- Zr2SbS (space group R3m): DFT (r2SCAN) unit cell volume (hexagonal axes) 250.9 Å³, number of atoms in the cell 12
- V2Ru3In (space group P4/mmm): r²SCAN+rVV10 unit cell volume 85.87 Å³, number of atoms in the cell 6, volume per atom 14.31 Å³
- Ga2Se3 (gallium sesquiselenide) (space group No. 14): r²SCAN+rVV10 unit cell volume 1046 Å³, number of atoms in the cell 40, volume per atom 26.15 Å³
- GaP (gallium monophosphide): AM05 unit cell volume (Z = 4) 161.7 Å³, volume per atom 20.21 Å³
- TaFe2 (space group No. 227): DFT (r2SCAN) unit cell volume 322.1 Å³, number of formula units Z 8
- Ga4P2AsSb (space group No. 8): DFT (r2SCAN) unit cell volume (16 atoms) 366.5 Å³
- Na2AlFeO4 (space group No. 10): DFT (r2SCAN) unit cell volume 79.54 Å³, number of atoms in the cell 8, volume per atom 9.943 Å³
- α-zirconium monosilicide: DFT-PBEsol unit cell volume (8 atoms) 138.2 Å³
- CoNi5 (space group C2/m): DFT-PBEsol unit cell volume 124.5 Å³, number of formula units Z 2
- AgSnF6 (space group No. 2): DFT (r2SCAN) (remark: doubtful: two programs disagree under PBEsol) unit cell volume (8 atoms) 117.1 Å³
- Zr2HfS2Se4 (space group No. 156): r²SCAN+rVV10 unit cell volume (Z = 1) 220.7 Å³
- Ni5SiAs (space group No. 123): DFT (LDA) unit cell volume 78.28 Å³, number of formula units Z 1, volume per atom 11.18 Å³
- SbPOCl8 (space group Pnma): r²SCAN+D3(BJ) unit cell volume (44 atoms) 1150 Å³
- LiMoO2 (space group No. 141): r²SCAN+U unit cell volume (Z = 4) 158.6 Å³
- C14 HfAl2: PET-MAD-S 1.6 (machine-learned potential) unit cell volume 203.6 Å³, number of atoms in the cell 12
- Cd3Zn12MnSe16 (space group No. 217): DFT (r2SCAN) unit cell volume 1533 Å³, number of formula units Z 2